Simulation summary

NiAu2Ag (Cm) by DFT (PBEsol) → volume 15.3 Å^3/atom
SrRh2O6 (P-31m), (10-10) surface, ending in half a plane of SrO2 over Rh, from the bulk band edges by hybrid DFT (HSE06) → surface ionization energy 5.76 eV
La₅AgSi₃ (P6̄2m) by DFT (r2SCAN) → magnetic polarization J 0.081 T, spin polarization at the Fermi level 26 %
Ba₄RhIr₂O₁₀ (Cmc2₁) by DFT (r2SCAN) → calculated direct gap Eg^dir 0.26 eV
Pb₂SnSiAs₄ (I4̄), using the Cd₂SnSiAs₄ cell parameters by HISS → electronic DOS in a window of about ±0.2 eV centered on the Fermi energy 0.189 states/eV per atom
HfZrTiPd₄As₄ (Pm) by DFT (r2SCAN) → Hf 5d partial density of states at the Fermi level per eV per Hf atom 0.21, Zr 4d partial density of states at the Fermi level per eV per Zr atom 0.25, Ti 3d partial density of states at the Fermi level per eV per Ti atom 0.33, Pd 4d partial density of states at the Fermi level per eV per Pd atom 0.070, As 4s partial density of states at the Fermi level per eV per As atom 0.004, As 4p partial density of states at the Fermi level per eV per As atom 0.059
LiSi₇B₆ (Cmce), compare: mixture by DFT-LDA → LDA equilibrium volume 13.38 Å^3/atom, LDA formation energy -0.074 eV/atom
Cs₂CdGeSe₄ (C2/c) by r²SCAN+rVV10 → net spin moment 0.00 μB per atom
Mg3SiO4F2 (Pnma), at 300 K by DFT (r2SCAN) → force from third-order IFCs as % of that from second-order IFCs at classical thermal displacements 14, 100 × τ_4ph⁻¹/τ_total⁻¹ for heat-carrying modes 4, percentage contribution of tunneling to thermal conductivity 7
Fe7Zn (I4/mmm) by r²SCAN with spin–orbit coupling → dimensionless magnetic hardness (κ) 0.18, spin-only saturation magnetization μ₀M_s 2.24 T
Ca₂NbMoO₆(100) surface (C2/m), Ca₂O₂-terminated, with 2 O beneath, from the bulk band edges by hybrid DFT (HSE06) → surface EA 0.96 eV
CuNi₄InSe₈ (F4̄3m) by DFT (r2SCAN) → nearest-neighbour bond length d(Cu–Se) 2.44 angstrom, nearest-neighbour bond length d(Ni–Se) 2.46 angstrom, nearest-neighbour bond length d(In–Se) 2.55 angstrom